Simulation summary

- CEu₂GeO₇ (space group P-1, No. 2), Mössbauer hyperfine parameters of 151Eu: DFT (r2SCAN) ⟨δ⟩ relative to EuF₃ 0.9 mm/s